Calculated properties

compound, symmetry, theory, result
Pt3Ge2 (platinum germanide), #63, r²SCAN, states at the Fermi level per eV per atom of its element (Pt 5d) 0.30; states at the Fermi level per eV per atom of its element (Ge 4s) 0.084; states at the Fermi level per eV per atom of its element (Ge 4p) 0.28
Ti-Sn compound TiSn2, #70, r²SCAN, states at the Fermi level per eV per atom of its element (Ti 3d) 1.23; states at the Fermi level per eV per atom of its element (Sn 5s) 0.031; states at the Fermi level per eV per atom of its element (Sn 5p) 0.33
HoWC2, Pnma, r²SCAN, states at the Fermi level per eV per atom of its element (Ho 5d) 0.27; states at the Fermi level per eV per atom of its element (W 5d) 0.48; states at the Fermi level per eV per atom of its element (C 2p) 0.15
Sr-Zn-In compound SrZnIn2, #63, r²SCAN, states at the Fermi level per eV per atom of its element (Sr 4d) 0.41; states at the Fermi level per eV per atom of its element (Zn 3d) 0.009; states at the Fermi level per eV per atom of its element (In 5s) 0.037; states at the Fermi level per eV per atom of its element (In 5p) 0.43
Cu2HgF4, C2/c, r²SCAN, states at the Fermi level per eV per atom of its element (Cu 3d) 0.65; states at the Fermi level per eV per atom of its element (Hg 5d) 0.006; states at the Fermi level per eV per atom of its element (F 2p) 0.072
Chevrel phase CdMo6Se8, -, r²SCAN, states at the Fermi level per eV per atom of its element (Cd 4d) 0.007; states at the Fermi level per eV per atom of its element (Mo 4d) 1.03; states at the Fermi level per eV per atom of its element (Se 4p) 0.38
Zr3Rh5, Cmmm, r²SCAN, states at the Fermi level per eV per atom of its element (Zr 4d) 0.25; states at the Fermi level per eV per atom of its element (Rh 4d) 0.39
Rh-Cu compound Rh3Cu5, #65, r²SCAN, states at the Fermi level per eV per atom of its element (Rh 4d) 1.41; states at the Fermi level per eV per atom of its element (Cu 3d) 0.30
Hf-Pd-Au compound Hf2Pd3Au, #99, r²SCAN, states at the Fermi level per eV per atom of its element (Hf 5d) 0.41; states at the Fermi level per eV per atom of its element (Pd 4d) 0.078; states at the Fermi level per eV per atom of its element (Au 5d) 0.029
Sc-Cu-Al compound Sc11Cu4Al9, #65, r²SCAN, states at the Fermi level per eV per atom of its element (Sc 3d) 0.86; states at the Fermi level per eV per atom of its element (Cu 3d) 0.11; states at the Fermi level per eV per atom of its element (Al 3p) 0.25
alpha-Co3Sn2, -, r²SCAN, states at the Fermi level per eV per atom of its element (Co 3d) 0.85; states at the Fermi level per eV per atom of its element (Sn 5s) 0.033; states at the Fermi level per eV per atom of its element (Sn 5p) 0.21
CsTa4S8 (cesium tantalum sulfide), #166, r2SCAN+rVV10, states at the Fermi level per eV per atom of its element (Ta 5d) 1.39; states at the Fermi level per eV per atom of its element (S 3p) 0.19
Y3IrAl3GeSi, #174, r²SCAN, states at the Fermi level per eV per atom of its element (Y 4d) 0.42; states at the Fermi level per eV per atom of its element (Ir 5d) 0.21; states at the Fermi level per eV per atom of its element (Al 3p) 0.13; states at the Fermi level per eV per atom of its element (Ge 4s) 0.011; states at the Fermi level per eV per atom of its element (Ge 4p) 0.073; states at the Fermi level per eV per atom of its element (Si 3p) 0.072
YCuPH, P4/nmm, r²SCAN, states at the Fermi level per eV per atom of its element (Y 4d) 0.031; states at the Fermi level per eV per atom of its element (Cu 3d) 0.026; states at the Fermi level per eV per atom of its element (P 3p) 0.062; states at the Fermi level per eV per atom of its element (H 1s) 0.00
Y2IrPd, Fm-3m, r²SCAN, states at the Fermi level per eV per atom of its element (Y 4d) 0.44; states at the Fermi level per eV per atom of its element (Ir 5d) 0.28; states at the Fermi level per eV per atom of its element (Pd 4d) 0.17
BaAuInSn2, Imm2, r²SCAN, states at the Fermi level per eV per atom of its element (Ba 5d) 0.26; states at the Fermi level per eV per atom of its element (Au 5d) 0.069; states at the Fermi level per eV per atom of its element (In 5s) 0.070; states at the Fermi level per eV per atom of its element (In 5p) 0.32; states at the Fermi level per eV per atom of its element (Sn 5s) 0.049; states at the Fermi level per eV per atom of its element (Sn 5p) 0.33
Ca3GdTi4O12, Pm, r2SCAN+U, states at the Fermi level per eV per atom of its element (Ca 3d) 0.013; states at the Fermi level per eV per atom of its element (Gd 5d) 0.018; states at the Fermi level per eV per atom of its element (Gd 4f) 0.046; states at the Fermi level per eV per atom of its element (Ti 3d) 0.68; states at the Fermi level per eV per atom of its element (O 2p) 0.021
Pr21Fe8C12Bi7, #225, r²SCAN, states at the Fermi level per eV per atom of its element (Pr 5d) 0.59; states at the Fermi level per eV per atom of its element (Fe 3d) 0.49; states at the Fermi level per eV per atom of its element (C 2p) 0.094; states at the Fermi level per eV per atom of its element (Bi 6s) 0.003; states at the Fermi level per eV per atom of its element (Bi 6p) 0.081
Na5Ce3O8 (sodium cerium oxide), #166, r2SCAN+U, states at the Fermi level per eV per atom of its element (Ce 5d) 0.010; states at the Fermi level per eV per atom of its element (Ce 4f) 3.07; states at the Fermi level per eV per atom of its element (O 2p) 0.006
Fe-Pd-Au compound Fe6Pd12Au, #148, r²SCAN, states at the Fermi level per eV per atom of its element (Fe 3d) 0.92; states at the Fermi level per eV per atom of its element (Pd 4d) 0.29; states at the Fermi level per eV per atom of its element (Au 5d) 0.17
Sr-Ni-In compound SrNi5In, #166, r²SCAN, states at the Fermi level per eV per atom of its element (Sr 4d) 0.18; states at the Fermi level per eV per atom of its element (Ni 3d) 0.62; states at the Fermi level per eV per atom of its element (In 5s) 0.056; states at the Fermi level per eV per atom of its element (In 5p) 0.26
V-Cr-Mn compound V8CrMn2, #12, r²SCAN, states at the Fermi level per eV per atom of its element (V 3d) 1.01; states at the Fermi level per eV per atom of its element (Cr 3d) 0.81; states at the Fermi level per eV per atom of its element (Mn 3d) 0.56
U2ZrS5 (uranium zirconium sulfide), #62, r²SCAN, states at the Fermi level per eV per atom of its element (U 6d) 0.048; states at the Fermi level per eV per atom of its element (U 5f) 0.25; states at the Fermi level per eV per atom of its element (Zr 4d) 0.029; states at the Fermi level per eV per atom of its element (S 3p) 0.009
Y2Si, P-62m, r²SCAN, states at the Fermi level per eV per atom of its element (Y 4d) 0.42; states at the Fermi level per eV per atom of its element (Si 3p) 0.14